DFT results

IrCu7 in Fm-3m by DFT (PBEsol) → unit-cell volume 376.5 Å³, number of formula units Z 4